DFT results

formula; space group; system; theory; remark; midgap formation energy [eV]
zinc-blende GaAs; F-43m; interstitial Au, in the growth that favours it most; r²SCAN with HSE06 band edges; -; 2.54
ZnInGaO4 (IGZO); Cmcm; samarium substituting for indium, at the allowed chemical potentials that minimize its formation energy; r²SCAN with HSE06 band edges; -; 0.74
distorted perovskite strontium hafnium sulfide; -; hafnium-site vacancy (VHf), in the growth that favours it most; r²SCAN with HSE06 band edges; -; 2.15
calcium metagermanate perovskite; Pnma, No. 62; oxygen self-interstitial (O_i), in the growth that favours it most; r²SCAN with HSE06 band edges; further charges may be stable; 3.71
Cu10Te4S13; Cm; interstitial H, in the growth that favours it most; r²SCAN with HSE06 band edges; -; 1.01
AgCuCdGeSe4; I-4, No. 82; substitutional magnesium impurity at the copper site (MgCu), in the growth that favours it most; r²SCAN+rVV10 with HSE06 band edges; -; 0.31
orthorhombic dicalcium stannide; -; calcium self-interstitial (Ca_i), in the growth that favours it most; r²SCAN with HSE06 band edges; further charges may be stable; 2.10
Ge7Si9; Pm, No. 6; substitutional boron impurity at the germanium site (BGe), site 1b at 0.38 0.5 1.0, in the growth that favours it most; r²SCAN with HSE06 band edges; -; 0.63
magnesium tetraboride; Pnma, No. 62; magnesium-site vacancy (VMg), in the growth that favours it most; r²SCAN with HSE06 band edges; further charges may be stable; 0.31
strontium gallium oxide Sr3Ga2O6; I4/mmm, No. 139; substitutional lithium impurity at the strontium site (LiSr), site 4e at 0 0 0.18, in the growth that favours it most; r²SCAN with HSE06 band edges; further charges may be stable; 1.57
Ba3Bi2(PO4)4; C2/c, No. 15; substitutional fluorine impurity at the oxygen site (FO), site 8f at 0.07 0.09 0.05, in the growth that favours it most; r²SCAN with HSE06 band edges; -; 0.25
TlVO(SO4)2; P2_12_12_1, No. 19; substitutional fluorine impurity at the oxygen site (F_O), site 4a at 0.21 0.23 0.62, in the growth that favours it most; r²SCAN with HSE06 band edges; further charges may be stable; -0.02
cadmium cyanamide; R-3m, No. 166; nitrogen self-interstitial (N_i), in equilibrium with the phases into which the crystal would decompose; r²SCAN with HSE06 band edges; -; 3.87
sodium zinc phosphate; P2_1/c, No. 14; substitutional chlorine impurity at the oxygen site (ClO), site 4e at 0.31 0.64 0.09, in the growth that favours it most; r²SCAN with HSE06 band edges; -; 1.40
SrZrF6; Cmme; interstitial Sr, in the growth that favours it most; r²SCAN with HSE06 band edges; further charges may be stable; -0.37
Sr6CaHf(BO3)6; R-3; F on O's site, site 18f at 0.01 0.26 0.19, in the growth that favours it most; r²SCAN with HSE06 band edges; further charges may be stable; 0.64